Crystal, Symmetry, Functional, Result
Al₂InN₄Y, #123, PET-OMat-S+D3(BJ) (machine-learned potential), volume of the unit cell 90.89 Å³; number of atoms in the cell 8; volume per atom 11.36 Å³
In3Sb3SeTe5S3, Cm, PBE+D3(BJ), volume of the unit cell (30 atoms) 825.6 Å³; volume per atom 27.52 Å³